DFT results

Ni4ZnO5 (Immm), (001) surface, 14.6 Å film; HSE06 (remark: not the ground state); theoretical energy gap 1.9 eV
AlGaO3 (R32, no. 155); r²SCAN; incompressibility 246 GPa
AlTcGe (I4mm, no. 107); r²SCAN; shear modulus 150 GPa; E 356 GPa; negative ratio of transverse to axial strain 0.19; volumetric mass density 7.75 g/cm3; K 189 GPa; universal anisotropy 0.11
Gd3TaO7 (C2221); r²SCAN; n(O 2p) per atom summed over filled states 4.9; normalized first moment of the occupied O 2p projected density of states about the VBM -2.16 eV
Al2Pt8Rh (C2/m, no. 12); r²SCAN; heat of formation -0.5 eV atom⁻¹
Y4AsPSe2 (P2/m, no. 10); r²SCAN; N(EF) 0.35 per eV per atom
CaAg4Sb2 (R-3m); r²SCAN; heat of formation -0.3 eV atom⁻¹
Ba3LaInSe6 (R-3c); r²SCAN+rVV10; absolute value of eQV_zz/h at the lanthanum nucleus 56.2 MHz; highest NQR transition frequency for La 12.0 MHz; EFG Vzz (In) -1.54 ×10²¹ V/m²; η of the EFG at In 0.00; absolute value of eQV_zz/h at the indium nucleus 28.8 MHz; highest NQR transition frequency for In 4.79 MHz